Simulation summary

GGA-PBE gives Ga5P2N2As in Cm, No. 8 a unit-cell volume (Z = 2) of 344.1 Å³.